## monoclinic NbMoO3Cl5 (Cm)
r²SCAN+rVV10 results
unit-cell volume: 461.0 Å³
number of atoms in the cell: 20

## monoclinic Lu(SeO3)F (P21/m)
HSE06 results
unit-cell volume: 193.8 Å³
number of formula units Z: 2